DFT results

1. CaNi4B4 (P4_2/n, No. 86), (100)-oriented surface: the study of adsorption in HSE06+D4 (starting from r2SCAN's structures) HSE06-D4 E_ad of H -0.63 eV